Within r2SCAN, tetragonal Ba2Pd3In4Sn [P-4m2] is found to have a plasma frequency of 3.63 eV, a rms Fermi velocity of 4.59 ×10⁵ m/s, a resistivity times mean free path of 18.9 ×10⁻¹⁶ Ω m², a lowest plasma frequency of 1.81 eV, a highest plasma frequency of 4.26 eV and a resistivity times mean free path along best axis of 13.9 ×10⁻¹⁶ Ω m². Within r2SCAN+U, orthorhombic MgNiSnO4 [Imma] is found to have a rms displacement at 298 K (Mg, a) of 0.071 Å, a rms displacement at 298 K (Mg, b) of 0.073 Å, a rms displacement at 298 K (Mg, c) of 0.072 Å, a rms displacement at 298 K (Ni, a) of 0.066 Å, a rms displacement at 298 K (Ni, b) of 0.067 Å and a rms displacement at 298 K (Ni, c) of 0.065 Å. Within MACE-MPA-0 (machine-learned potential), monoclinic BaNa2HfSe3S [Cm] is found to have a volume of 28.4 Å³ per atom. tetragonal Na5Y4Si4O16F [I-4] was studied in r2SCAN, where its energy above hull equals 3 meV/atom, its cohesive energy equals 6.09 eV/atom and its density equals 3.95 g/cm³. Within r2SCAN+rVV10, triclinic C13H12Cl3N3Zn [P-1] is found to have a mean electron effective mass of 15.00 electron masses. cubic double perovskite Sr2MgTeO6 was studied in r2SCAN, where its electron density of states mass equals 0.40 m_e, its effective density of conduction states at 300 K equals 6.4e+18 per cm³, its distance to the next conduction band equals 2.60 eV, its hole mass equals 1.9 m_e, its hole density of states mass equals 5.5 m_e and its effective density of valence states at 300 K equals 3.2e+20 per cm³. orthorhombic BaMg2Se3 [Immm] was studied in r2SCAN+rVV10, where its rms displacement along one axis at 0 K (Ba) equals 0.043 Å, its rms displacement along one axis at 0 K (Mg) equals 0.060 Å and its rms displacement along one axis at 0 K (Se) equals 0.045 Å. Within HSE06 + spin-orbit coupling, hexagonal Na3As (sodium arsenide) [P63/mmc] is found to have a undoped conductivity over relaxation time (a, 600 K) of 0.0087 ×10¹⁸ per Ω m s, a undoped conductivity over relaxation time (a, 900 K) of 0.14 ×10¹⁸ per Ω m s, a undoped conductivity over relaxation time (c, 600 K) of 0.0082 ×10¹⁸ per Ω m s and a undoped conductivity over relaxation time (c, 900 K) of 0.14 ×10¹⁸ per Ω m s. Within BEEF-vdW, cubic RbBH4 [F-43m] is found to have a lattice constant a of 7.131 Å. Within r2SCAN, hexagonal Zr5Sn3B [P63/mcm] is found to have a rms displacement along one axis at 0 K (Zr) of 0.036 Å, a rms displacement along one axis at 0 K (Sn) of 0.035 Å and a rms displacement along one axis at 0 K (B) of 0.061 Å. Cu12Zn3Ge [P4/mmm] was studied in r2SCAN, where its states at the Fermi level equals 0.26 per eV per atom. Within r2SCAN shifted to the HSE06 gap, monoclinic Ag5GeO4 [P21/c] is found to have a computed onset above band gap of 0.32 eV, an onset of direct absorption at 10 per μm of 2.32 eV, a direct absorption at 589 nm of 1.5 per μm and an efficiency of an ideal solar cell 0.5 μm thick by direct absorption of 18.9 %. Within HSE06, CaIn2PbI6 [R3] is found to have a formation energy of -1.01 eV per atom. Within r2SCAN, monoclinic Rh4SnGe3 [Pm] is found to have an elastic constant (C11) of 298 GPa, an elastic constant (C12) of 133 GPa, an elastic constant (C13) of 128 GPa, an elastic constant (C22) of 132 GPa, an elastic constant (C23) of 139 GPa and an elastic constant (C33) of 218 GPa. Within r2SCAN, orthorhombic Ba2IrO3 [Immm] is found to have a formation energy of -2.12 eV per atom. hexagonal Th2PtP2 [P63/mmc] was studied in r2SCAN, where its wavelength (dip in reflectance) equals 480 nm and its reflectance (dip in reflectance) equals 31 %.